First-principles data

compound & method & remark & hydrostatic pressure [GPa] \\
\hline
amorphous Si74H26 at 2.272 g/cm³ & r²SCAN+rVV10 & a learned potential made the glass & 5.8 \\
amorphous Si$_{0.464}$B$_{0.536}$:H (16 at.% H, ρ = 1.946 g/cm³) & r²SCAN+rVV10 & a learned potential made the glass & -1.7 \\
amorphous B46H27N27 at 2.744 g/cm³ & r²SCAN+rVV10 & a learned potential made the glass; the glass is under strong stress & 30.0 \\